Simulation summary

| formula | space group | method | E_f [eV per atom] |
|---|---|---|---|
| TiSnSi2Se6 | R3 | r2SCAN+rVV10 | -0.7 |